According to r2SCAN shifted to the HSE06 gap, ScAg2SrF8 (P-1, #2) has a theoretical blueshift of the absorption onset from the bandgap of 0.06 eV, an E_onset (direct absorption, α = 10/μm) of 0.70 eV, an absorption coefficient at 589 nm from direct transitions of 0.47 per μm and a limiting efficiency of a 0.5-micrometre-thick solar cell based on the direct absorption spectrum of 15.4 %.
At the r²SCAN level, TaSr5N5 (Pbcm, #57) shows a NN Ta–N separation of 1.94 angstrom and a NN Sr–N separation of 2.51 angstrom.
According to GGA-PBEsol, hexagonal close-packed Ir (under biaxial strain of +1.2% in the (11-20) plane) (remark: without LO-TO splitting) has a top zone-centre optical mode of 191 cm-1.
At the DFT-LDA level, Na3TeF (Pm-3m, #221) (under biaxial strain of -1.6% in the (001) plane) shows a lowest ω_opt(Γ) (< 0 if imaginary) of 118.8 cm-1.
At the r²SCAN level, RuMg3O6 (R-3, #148) shows an rms vibrational amplitude of magnesium along a single axis at T = 298 K of 0.081 angstrom, an rms vibrational amplitude of ruthenium along a single axis at T = 298 K of 0.062 angstrom and an rms vibrational amplitude of oxygen along a single axis at T = 298 K of 0.082 angstrom.
According to r²SCAN, CdSiBi2 (I-42d, #122) has a lowest ω_opt(Γ) (< 0 if imaginary) of 17.35 cm-1.
At the r²SCAN level, Ga2InRh (Cmcm, #63) shows an EFG tensor eigenvalue V_zz for Rh of -5.20 ×10²¹ V/m², an EFG asymmetry (Rh) of 0.97, an EFG tensor eigenvalue V_zz for In of -21.0 ×10²¹ V/m², an EFG asymmetry (In) of 0.65, a magnitude of e²qQ/h at the In site of 391 MHz and a maximum indium nuclear quadrupole resonance (NQR) frequency of 63.0 MHz.
According to r²SCAN, AlPd5Ge (P4/mmm, #123) has a ⟨ε_2^inter⟩ (800–2500 nm) of 25.
According to r²SCAN, U4PSe3 (P2/m) has an EFG tensor eigenvalue V_zz for P of -0.30 ×10²¹ V/m² and an EFG asymmetry (P) of 0.50.
According to r²SCAN, ZnCu4Ca2Si3 (P-4m2, #115) has a Cu 3d orbital occupancy per atom of 9.7, a DOS-weighted average of E − E_F over occupied Cu 3d states of -3.63 eV, a Zn 3d orbital occupancy per atom of 10, a DOS-weighted average of E − E_F over occupied Zn 3d states of -7.59 eV, a Si 3p orbital occupancy per atom of 3.7 and a DOS-weighted average of E − E_F over occupied Si 3p states of -2.95 eV.
At the r2SCAN with spin–orbit coupling level, GaRuCoY2 (Imm2, #44) shows a m_orb(Co) for M ∥ b of 0.082 Bohr magnetons and a Co orbital magnetic moment (spin quantization axis along a) of 0.078 Bohr magnetons.
According to r²SCAN, Zn2Ni3Sr (P6/mmm, #191) has a plasma frequency ω_p of 4.56 eV, an rms band velocity at the Fermi level of 5.04 ×10⁵ m/s, a figure of merit ρ_0λ of 13.0 ×10⁻¹⁶ Ω m², a plasma frequency along the direction where it is lowest of 3.07 eV, a maximum Drude plasma frequency of 6.59 eV and a product of bulk resistivity and mean free path (ρ_0λ) along the optimal axis of 7.36 ×10⁻¹⁶ Ω m².